Compound & Space group & Method & Result \\
\hline
C1 Co1 In1 Y2 & P4/mmm & r²SCAN & electric field gradient V$_{zz}$ at Y -11.3 ×10²¹ V/m²; quadrupole asymmetry parameter for yttrium 0.30; electric field gradient V$_{zz}$ at Co -10.7 ×10²¹ V/m²; quadrupole asymmetry parameter for cobalt 0.00; magnitude of the Co quadrupole coupling constant 109 MHz; highest Co NQR frequency 23.3 MHz \\
K5SbO4F2 & Amm2 & r²SCAN & electric field gradient V$_{zz}$ at Sb -1.64 ×10²¹ V/m²; quadrupole asymmetry parameter for antimony 0.02; magnitude of the Sb quadrupole coupling constant 21.5 MHz; highest Sb NQR frequency 6.46 MHz; electric field gradient V$_{zz}$ at F -1.14 ×10²¹ V/m²; quadrupole asymmetry parameter for fluorine 0.63 \\
Cr1 Mn1 Ru4 & Amm2 & r²SCAN & electric field gradient V$_{zz}$ at Cr 0.87 ×10²¹ V/m²; quadrupole asymmetry parameter for chromium 0.63; magnitude of the Cr quadrupole coupling constant 3.15 MHz; highest Cr NQR frequency 1.68 MHz; electric field gradient V$_{zz}$ at Mn -2.00 ×10²¹ V/m²; quadrupole asymmetry parameter for manganese 0.37 \\
Lu1 O3 Rh1 & Pnma & r²SCAN & electric field gradient V$_{zz}$ at Lu -21.8 ×10²¹ V/m²; quadrupole asymmetry parameter for lutetium 0.59; magnitude of the Lu quadrupole coupling constant 1841 MHz; highest Lu NQR frequency 380 MHz; electric field gradient V$_{zz}$ at Rh 2.79 ×10²¹ V/m²; quadrupole asymmetry parameter for rhodium 0.73 \\
SrPd6Ga4 & P-6m2 & r²SCAN & electric field gradient V$_{zz}$ at Sr -2.62 ×10²¹ V/m²; quadrupole asymmetry parameter for strontium 0.00; magnitude of the Sr quadrupole coupling constant 19.4 MHz; highest Sr NQR frequency 3.23 MHz \\
barium hexaselenodiphosphate(IV) & R$\bar{3}$ & r²SCAN+rVV10 & electric field gradient V$_{zz}$ at Se 43.5 ×10²¹ V/m²; quadrupole asymmetry parameter for selenium 0.09 \\
Ni2Pd3Pt2 & C2/m & r²SCAN & electric field gradient V$_{zz}$ at Ni 3.16 ×10²¹ V/m²; magnitude of the Ni quadrupole coupling constant 12.4 MHz; highest Ni NQR frequency 6.20 MHz \\
Ni2 Ti2 Zr1 & P4/mbm & r²SCAN & electric field gradient V$_{zz}$ at Zr 12.8 ×10²¹ V/m²; quadrupole asymmetry parameter for zirconium 0.00; magnitude of the Zr quadrupole coupling constant 54.6 MHz; highest Zr NQR frequency 16.4 MHz; electric field gradient V$_{zz}$ at Ti 1.85 ×10²¹ V/m²; quadrupole asymmetry parameter for titanium 0.92 \\
Ag1 In3 Pd2 Y3 & P$\bar{6}$2m & r²SCAN & electric field gradient V$_{zz}$ at Ag 5.26 ×10²¹ V/m²; quadrupole asymmetry parameter for silver 0.00; electric field gradient V$_{zz}$ at In -10.8 ×10²¹ V/m²; quadrupole asymmetry parameter for indium 0.35; magnitude of the In quadrupole coupling constant 202 MHz; highest In NQR frequency 33.4 MHz \\
FrMnFeF6 & Imma & r²SCAN+U & electric field gradient V$_{zz}$ at Fe 4.17 ×10²¹ V/m²; quadrupole asymmetry parameter for iron 0.19 \\
Ir2 Ni2 P3 Y2 & I$\bar{4}$m2 & r²SCAN & electric field gradient V$_{zz}$ at Y -3.53 ×10²¹ V/m²; quadrupole asymmetry parameter for yttrium 0.79; electric field gradient V$_{zz}$ at Ni -2.96 ×10²¹ V/m²; quadrupole asymmetry parameter for nickel 0.62; magnitude of the Ni quadrupole coupling constant 11.6 MHz; highest Ni NQR frequency 6.16 MHz \\
Cl6 Cs1 Hf1 Rb1 & P$\bar{3}$1c & r²SCAN+rVV10 & electric field gradient V$_{zz}$ at Cs 6.09 ×10²¹ V/m²; quadrupole asymmetry parameter for cesium 0.00; magnitude of the Cs quadrupole coupling constant 0.505 MHz; highest Cs NQR frequency 0.108 MHz; electric field gradient V$_{zz}$ at Rb 2.53 ×10²¹ V/m²; quadrupole asymmetry parameter for rubidium 0.00 \\